crystal	space group	system	theory	longest distance from Ni to its first shell of neighbours [Å]	strain normal to the (010) plane [%]
monoclinic GaNi4Nb	C2/m	(010)-plane biaxial strain: -2%	r2SCAN	2.669	2.897